Calculated properties

Au2 Cs1 Na1 (#123); r²SCAN; cell volume 117.1 Å³; number of formula units Z 1
In1 Mn2 Ni4 Sn1 (#123); r²SCAN; cell volume V 109.2 Å³; number of formula units Z 1
Nb2 Re7 (#164); TM; unit-cell volume 137.2 Å³; number of formula units Z 1; volume per atom 15.24 Å³
Pb3Si4C2Ge5 (R3m); PET-OMAD-S (machine-learned potential); unit cell volume (hexagonal axes, 42 atoms) 904.5 Å³; volume per atom 21.54 Å³